DFT results

We ran r²SCAN on MnPd₃Cu₄ (No. 25) and found that its cell volume V (8 atoms) is 105.8 Å³.
We ran GGA-PBE on face-centered cubic Ir and found that its cell volume V is 57.69 Å³ and its number of atoms in the cell is 4.